DFT results

Mg6S3Te2Se in P31m / PET-OMAD-S (machine-learned potential) / volume of the unit cell (12 atoms): 316.2 Å³ / volume per atom: 26.35 Å³
Ag8In2Ga in C2/m / r²SCAN / volume of the unit cell (Z = 2): 397.3 Å³ / volume per atom: 18.06 Å³